Simulation summary

With PET-MAD, by classical dynamics, we obtain for Cs$_{4}$Cu$_{2}$PdS$_{6}$ (C2/m, #12) (temperature: 800) a mean CLTE, 300 K to 800 K (MD, universal potential) of 31.1 10⁻⁶/K.